Computed values

formula; space group; theory; result
CdPb2S3; Immm; DFT (PBEsol); "unit cell volume (12 atoms) 284.3 Å³; volume per atom 23.69 Å³"
6H-carborundum; P6_3mc; DFT (PBEsol); "unit-cell volume 124.0 Å³; number of atoms in the cell 12; volume per atom 10.33 Å³"